| formula | symmetry | method | result |
|---|---|---|---|
| NaRuF6 | R-3 | DFT (r2SCAN) | distance to the next valence band of its spin 0.01 eV |
| triclinic C30H24O4P2 | P-1 | r2SCAN+rVV10 | mean Bader basin volume (C) 11.4 Å³; mean Bader basin volume (H) 6.5 Å³; mean Bader basin volume (P) 4.2 Å³; mean Bader basin volume (O) 17.2 Å³ |